{"compound": "Y5Ru4Pt", "space_group": "P4/mmm", "method": "r2SCAN meta-GGA", "hyperbolic bandwidth [eV]": 0.00, "average imaginary part of the interband relative permittivity (800–2500 nm)": 23}